First-principles data

Task: estimate the r2SCAN result for Ta3Sn intermetallic [#223].
Answer: cell volume V (8 atoms) 148.2 Å³ and volume per atom 18.53 Å³

Task: estimate the vdW-DF2 result for D022 NbAl3 [#139].
Answer: cell volume V (Z = 2) 132.4 Å³

Q: What does r2SCAN give for Zr9C8 [P-31m]?
A: The cell volume V is 236.5 Å³ and the number of formula units Z is 1.

Task: estimate the mBEEF result for Cd4S3Se [#139].
Answer: cell volume V (16 atoms) 341.2 Å³ and volume per atom 21.32 Å³

Task: estimate the SevenNet-0 (machine-learned potential) result for hafnium silver silicide (HfAgSi) [#187].
Answer: cell volume V 52.04 Å³ and number of atoms in the cell 3

Q: What does PET-OMat-S (machine-learned potential) give for HfAgZn2 [Fm-3m]?
A: The cell volume V is 269.2 Å³ and the number of formula units Z is 4.

Task: estimate the HSE06 result for BaSiGe [#198].
Answer: cell volume V 317.3 Å³ and number of formula units Z 4

Q: What does GFN1-xTB (tight binding) give for InAl2BP4 [R3m]?
A: The cell volume V (hexagonal axes) is 488.4 Å³ and the number of atoms in the cell is 24.